Simulation summary

DFT (LDA) predicts that Mo2P3 (P-6m2) (+1.5% biaxial strain in the (0001) plane) has a density of states within about 0.2 eV of the Fermi level of 0.213 states/eV per atom, an energy relative to the unstrained cell of 5.500 meV/atom and a mean in-plane stress, positive in tension of 3.949 GPa.

MS-PBEl predicts that ZnCu3 (No. 225) has a density of states within about 0.2 eV of the Fermi level of 0.289 states/eV per atom and a mean Fermi velocity of 11.78 10⁵ m/s.

DFT-r2SCAN gives WC-type ZrSe a volume of 20.1 Å³ per atom.

DFT-r2SCAN gives La4Ce3YN8 (No. 166) an energy of formation of -1.64 eV per atom.

r²SCAN+rVV10 predicts that SrAuSb (P-6m2) has a reflectance (450 nm) of 46 %, a reflectance (550 nm) of 45 %, a reflectance (633 nm) of 43 % and a reflectance (650 nm) of 42 %.

DFT-HSE06 predicts that HoInTe2 (No. 166) (remark: 4f levels left out) has a calculated least direct gap of 1.31 eV.

DFT-r2SCAN predicts that SiO2 (I-42d) (at 600 K) has a median speed (heat carriers) of 5.2 km/s.

DFT-r2SCAN predicts that CaCo4Sn4Ge2 (No. 121) has a site moments (Co) of 0.12 μB.

BEEF-vdW gives P at the C position (site 1 of 2) in ordered Ge0.5Si5.5C (No. 160) (1 in 6) (remark: doubtful: it includes the strain energy of another functional's geometry) a substitution energy of -1.89 eV.

DFT-r2SCAN gives PdB5P7O26 (No. 3) an energy of formation of -2.29 eV per atom.

r²SCAN+U gives Ce5Hf2O12 (No. 12) a mean Bader charge (Ce) of 2.23 e, a mean Bader charge (Hf) of 2.64 e and a mean Bader charge (O) of -1.37 e.

r²SCAN+rVV10 predicts that stannite CuZn2InS4 (No. 121) has a calculated least direct gap of 1.20 eV.